DFT results

r2SCAN+D4 run on BaLiSeH (space group P4/nmm) finished: lowest optical phonon at the zone centre (negative if imaginary) = 43.42 cm⁻¹, mean electronic relative permittivity = 4.589, long-wavelength refractive index (mean over directions) = 2.142, birefringence (extraordinary less ordinary index) = -0.074
PBEsol run on CdIn2GeSbAs3 (space group Cm), +1.5% uniaxial strain along [010] (remark: doubtful: differences from other cells or methods may come from unequal k-meshes, smearings or other settings) finished: lowest optical phonon at the zone centre (negative if imaginary) = 40.43 cm⁻¹
r2SCAN run on TaLaBa2O6 (space group C2/m), -1% isotropic strain within the (001) plane finished: lowest optical phonon at the zone centre (negative if imaginary) = 73.67 cm⁻¹, mean electronic relative permittivity = 4.323, long-wavelength refractive index (mean over directions) = 2.079
PET-OMat-S (machine-learned potential) run on AgPdRhZr (space group Pmmm) finished: lowest optical phonon at the zone centre (negative if imaginary) = 120.5 cm⁻¹